Compound  Space group  Method  Remark  Result
tetragonal InPd7  I4/mmm  r2SCAN meta-GGA  -  unit cell volume 247.8 Å³; number of formula units Z 2
Y2ScAlN4  Pmmm  DFT (PBEsol)  -  unit cell volume 98.89 Å³; number of formula units Z 1; volume per atom 12.36 Å³
monoclinic MgSSeZn  Cc  DFT-LDA  -  unit cell volume 353.5 Å³; number of atoms in the cell 16
tetragonal AlGaLiZn2  I-4m2  HISS  -  unit cell volume (Z = 2) 177.2 Å³
CoNi14Ir  Amm2  r2SCAN meta-GGA  -  unit cell volume (32 atoms) 347.5 Å³
α-GeSe  -  DFT-LDA  doubtful: it relaxed to a cell whose proportions differ from the given one's by over 8%  unit cell volume 172.0 Å³; number of formula units Z 4
zinc-blende BP  F-43m  PBE+D3  -  unit cell volume (8 atoms) 92.56 Å³
orthorhombic CuW  Pmmn  r2SCAN meta-GGA  -  unit cell volume (4 atoms) 55.88 Å³; volume per atom 13.97 Å³
hexagonal Au3Ni  P6_3/mmc  AM05  -  unit cell volume 122.6 Å³; number of formula units Z 2; volume per atom 15.33 Å³
rhombohedral Al3GaN4  R-3m  PET-MAD-S 1.6 (machine-learned potential)  -  unit cell volume (hexagonal axes) 204.5 Å³; number of formula units Z 3; volume per atom 8.521 Å³
triclinic Ca3N5W3  P-1  r2SCAN meta-GGA  -  unit cell volume (Z = 2) 328.5 Å³
tetragonal AgF5Li  P4/n  r2SCAN meta-GGA  -  unit cell volume 177.5 Å³; number of formula units Z 2
K2Sn2S3  P21/c  r²SCAN+rVV10  -  unit cell volume (Z = 4) 801.1 Å³
Ga4AlSb4As  Imm2  r²SCAN+SOC  -  unit cell volume 554.1 Å³; number of formula units Z 2
orthorhombic As2Rb2Zr  Ibam  r²SCAN+rVV10  -  unit cell volume 726.2 Å³; number of formula units Z 4
hexagonal AgDyGe  P-62m  r2SCAN meta-GGA  -  unit cell volume 184.2 Å³; number of formula units Z 3
cubic GeO3Ti  -  r2SCAN meta-GGA  -  unit cell volume (5 atoms) 57.23 Å³
triclinic Mn6Ni4PdPt3  P1  DFT (PBEsol)  not the ground state  unit cell volume 184.1 Å³; number of atoms in the cell 14; volume per atom 13.15 Å³
rhombohedral N6NbTa3Ti2  R3  PET-OMat-S (machine-learned potential)  -  unit cell volume (hexagonal axes, 36 atoms) 384.6 Å³
wurtzite CuCl  P63mc  DFT (PBE)  -  unit cell volume (4 atoms) 79.97 Å³
zinc-blende ILi  F-43m  r²SCAN+rVV10  -  unit cell volume 256.2 Å³; number of formula units Z 4; volume per atom 32.03 Å³
HfSnO4  P21/m  r2SCAN meta-GGA  -  unit cell volume 137.7 Å³; number of formula units Z 2
trigonal Br6Na2Th  P-31m  r²SCAN+D3(BJ)  -  unit cell volume 296.8 Å³; number of formula units Z 1; volume per atom 32.97 Å³
RhCu2Ni  Pmm2  DFT (PBE)  -  unit cell volume 49.37 Å³; number of atoms in the cell 4